Calculated properties

## PrP<sub>3</sub>O<sub>9</sub>·3H<sub>2</sub>O (P-6)
r2SCAN results
shear modulus of elasticity: 22.8 GPa
modulus of elasticity in tension: 58.4 GPa
Poisson's ratio ν: 0.28
D<sub>calc</sub>: 3.03 g cm⁻³
modulus of hydrostatic compression: 37.4 GPa
A<sub>U</sub>: 1.3
measured: density 2.988 g/cm³ (calculated from measured unit cell, X-ray)